Calculated properties

cesium strontium bromide (CsSrBr3) in Pnma, (001) face | DFT (r2SCAN) | surface energy γ 0.2 J/m2
Ni-Cu compound NiCu5 in P-3m1, (10-10) face, 8.7 Å slab | DFT (LDA) (remark: doubtful: it includes the strain energy of another functional's geometry) | surface energy γ 2.6 J/m2
D019 Fe3Ge(10-11) slab, 6.0 Å slab | WC (remark: doubtful: it includes the strain energy of another functional's geometry) | surface energy γ 2.7 J/m2
praseodymium rhodium germanide PrRhGe3 in I4mm, (100) face | DFT (r2SCAN) | surface energy γ 1.0 J/m2
SrLa2Te4 in I-42d, (211) surface | DFT (r2SCAN) | surface energy γ 0.5 J/m2
CmSi2(001) slab in I4_1/amd, Si-terminated, with Cm beneath | DFT (r2SCAN) | surface energy γ 1.0 J/m2
TiMn8Ir5 in Cmmm, (171) surface | DFT (r2SCAN) | surface energy γ 2.1 J/m2
Sc-Ni-Sn compound ScNi4Sn in F-43m, (331) face, spin-restricted | DFT (r2SCAN) | surface energy γ 1.8 J/m2
Li-Rh-Al compound Li3RhAl4 in Im-3m, (211) face | DFT (r2SCAN) | surface energy γ 1.1 J/m2
cadmium zinc tin nitride CdZn2Sn3N6 in Pc, (130) face | r2SCAN+rVV10 (remark: may be polar) | surface energy γ 1.7 J/m2
Ba2As2S5 in Pca21, (210) surface, ending in Ba (out of Ba4S2) over S, S (out of AsS3), half a plane of S, AsS2 (out of AsS3), AsS2, Ba3S2 (out of Ba4S2) and As | r2SCAN+rVV10 | surface energy γ 0.5 J/m2
lanthanum chromium selenide LaCrSe3 in Pnma, (100) face, Se-terminated, with La beneath | DFT (r2SCAN) | surface energy γ 0.7 J/m2
ruarsite (AsRuS) in P2_1/c, (100) face | DFT (r2SCAN) | surface energy γ 1.3 J/m2
Bi4GeTe7(10-11) slab in P-3m1 | r2SCAN+D4 | surface energy γ 0.4 J/m2
Ti-Ta-Cu-Hg compound Ti8Ta24CuHg7 in P4mm, (001) face | DFT (r2SCAN) | surface energy γ 1.0 J/m2
delta-yttrium disilicate(010) slab in Pnma, Y-terminated, with 2 O beneath | DFT (r2SCAN) | surface energy γ 1.6 J/m2
Hf3AlC in Cmcm, (001) surface | DFT (r2SCAN) | surface energy γ 2.1 J/m2
niobium dioxide (NbO2) in P2_1/c, (112) face | DFT (r2SCAN) | surface energy γ 1.1 J/m2
AsTeSe4 in C2/m, (110) surface | r2SCAN+D4 | surface energy γ 0.2 J/m2
Al2GeTe(112) slab in P-4m2 | DFT (r2SCAN) | surface energy γ 0.7 J/m2
hafnium zirconium silicide Hf2ZrSi2 in P4/mbm, (110) face | DFT (r2SCAN) | surface energy γ 2.3 J/m2
tantalum vanadium oxide Ta2VO6 in I4_1/amd, (101) face | DFT (r2SCAN) | surface energy γ 1.1 J/m2
DyPdAgZn in F-43m, (110) surface | DFT (PBEsol) | surface energy γ 1.0 J/m2
nickel zinc arsenide Ni3ZnAs2 in P6/mmm, (10-10) face, spin-restricted | DFT (r2SCAN) | surface energy γ 0.8 J/m2
calcium manganese germanide CaMn2Ge2 in I4/mmm, (105) face | DFT (r2SCAN) | surface energy γ 1.1 J/m2
Zn2InAl2 in I4/mmm, (100) surface, 9.9 Å film | BEEF-vdW | surface energy γ 0.8 J/m2
Cu2O in Pn-3m, (221) surface | DFT (r2SCAN) | surface energy γ 0.9 J/m2
magnesium zinc selenide MgZn3Se4 in P-43m, (331) face | r2SCAN+rVV10 | surface energy γ 0.7 J/m2
zirconium titanium nitride Zr2TiN in P6_3/mmc, (20-21) face | DFT (r2SCAN) | surface energy γ 1.9 J/m2
marcasite-type ruthenium diphosphide(001) slab in Pnnm | DFT (r2SCAN) | surface energy γ 1.8 J/m2
As2Be2Mn2Te10Zn9(01-11) slab in P3m1 | r2SCAN+rVV10 | surface energy γ 0.7 J/m2
Tl3TaSe4 in I-43m, (110) surface | r2SCAN+rVV10 (remark: may be polar) | surface energy γ 0.6 J/m2